Simulation summary

r2SCAN run on tetragonal MgZrPt4Zn2 in P4/mmm finished: DOS(EF) = 0.29 per eV per atom